Computed values

According to PET-OMat-S (machine-learned potential), FeAs in F-43m has a unit cell volume of 145.3 Å³ and a number of formula units Z of 4. At the PET-OMat-S (machine-learned potential) level, GaSc2In3N6 in P3m1 shows a unit cell volume of 143.9 Å³ and a number of atoms in the cell of 12. At the PBEsol level, BaFe2HfO6 in R32 (remark: doubtful) shows a unit cell volume (hexagonal axes, Z = 3) of 333.5 Å³. According to PBEsol, GaAl7As8 in Pmm2 has a unit cell volume of 366.4 Å³ and a number of formula units Z of 1. According to r2SCAN, Mg2NbN3 in Immm has a unit cell volume (Z = 2) of 123.7 Å³. According to r2SCAN, Sb2Ti4O11 in C2/m has a unit cell volume (Z = 2) of 410.9 Å³ and a volume per atom of 12.08 Å³. According to r2SCAN+rVV10, Mg4RuBr4Cl6 in C2/m has a unit cell volume (Z = 2) of 694.5 Å³. According to r2SCAN, BaFe2Se4 in I422 has a unit cell volume (14 atoms) of 393.4 Å³. According to r2SCAN+rVV10, BiMo2O6 in C2/c has a unit cell volume of 451.1 Å³, a number of atoms in the cell of 36 and a volume per atom of 12.53 Å³. At the r2SCAN level, HBO2 in R3 shows a unit cell volume (hexagonal axes) of 266.4 Å³, a number of formula units Z of 9 and a volume per atom of 7.400 Å³. According to PBEsol, Cu2SnS3 in Cmc2_1 has a unit cell volume of 468.7 Å³, a number of atoms in the cell of 24 and a volume per atom of 19.53 Å³. According to HSE06, Sr2NbO4 in I4/mmm has a unit cell volume of 202.1 Å³ and a number of atoms in the cell of 14. At the r2SCAN+rVV10 level, Pb2CdBr6 in P-31m shows a unit cell volume of 300.2 Å³, a number of atoms in the cell of 9 and a volume per atom of 33.35 Å³. At the LDA level, Zr3TiSe8 in P-43m shows a unit cell volume of 271.0 Å³ and a number of formula units Z of 1. At the vdW-DF3-opt2 level, K4Si23 in Pm-3n shows a unit cell volume (54 atoms) of 1090 Å³ and a volume per atom of 20.19 Å³. At the r2SCAN+rVV10 level, LaWO5 in P2_1/c shows a unit cell volume (Z = 8) of 723.0 Å³ and a volume per atom of 12.91 Å³.